* KSr3F6 (potassium strontium fluoride) in No. 166: rev-vdW-DF2 cell volume (hexagonal axes, 30 atoms) 606.3 Å³
* Y2GeSiO7 in No. 12: PET-OMAD-S (machine-learned potential) unit-cell volume (44 atoms) 592.8 Å³
* Hf2TiCN2 in No. 139: PBE unit cell volume 136.7 Å³, number of atoms in the cell 12
* Cu2AlGaO4 in Imm2: r2SCAN unit-cell volume (32 atoms) 334.2 Å³
* La16As2O16Te3Se2 in No. 12: r2SCAN+rVV10 conventional cell volume 1707 Å³, number of atoms in the cell 78
* Cu3Sn3S8 (copper tin sulfide) in No. 166: r2SCAN unit cell volume (hexagonal axes, 42 atoms) 830.3 Å³
* ordered MnSn0.5Ge0.5 in No. 107: r2SCAN+SOC unit cell volume (8 atoms) 119.1 Å³
* ordered Hg0.25Zn0.75Se in No. 38: Stillinger-Weber (force field) unit-cell volume 383.8 Å³, number of atoms in the cell 16